DFT results

Formula, Symmetry, Case, Functional, HSE06 average phonon linewidth-to-frequency ratio at 300 K [%], "Relative coherence contribution to the lattice thermal conductivity at 300 K (BTE, HSE06) [%]"
CuGeAsTe, "Pmn21, orthorhombic", temperature: 300, Boltzmann equation in the hybrid HSE06, 1.1, 0.76